According to r2SCAN meta-GGA, Ni as a dilute alloying solute in N2 Sc1 Zr1 (space group P4/mmm) (remark: it replaces Sc) has an enthalpy of solution at saturation of 1.40 eV, a relaxation volume ΔV_rel of -2.8 Å³ per solute atom and an impurity magnetic moment of 1.5 Bohr magnetons.
At the r2SCAN meta-GGA level, a dilute Sn solute in L10 CoPt (space group P4/mmm) (remark: it replaces Co) shows an enthalpy of solution at saturation of 0.59 eV and a relaxation volume ΔV_rel of 9.8 Å³ per solute atom.
At the r2SCAN meta-GGA level, a dilute Y solute in Zr2Fe3Si (space group P63/mmc) (remark: it replaces Zr) shows an enthalpy of solution at saturation of 0.71 eV, a relaxation volume ΔV_rel of 4.7 Å³ per solute atom and an impurity magnetic moment of -0.4 Bohr magnetons.
According to r2SCAN meta-GGA, Sb as a dilute alloying solute in cubic ScB12 (remark: it replaces Sc) has an enthalpy of solution at saturation of 4.15 eV, a relaxation volume ΔV_rel of 6.1 Å³ per solute atom and a vacancy–solute binding energy at the most strongly binding neighbor site of 0.72 eV.